[PBE] InGa4As5 in Imm2: unit cell volume = 500.3 Å³, number of formula units Z = 2
[r2SCAN] La2BeO4 in P21/c: unit cell volume = 357.0 Å³, number of formula units Z = 4
[r2SCAN+rVV10] CaLa2Te4 in I-42d: volume of the conventional unit cell (28 atoms) = 900.2 Å³
[PBEsol] NbRu3Si2 in P4/mmm: unit cell volume = 79.89 Å³, number of formula units Z = 1, volume per atom = 13.31 Å³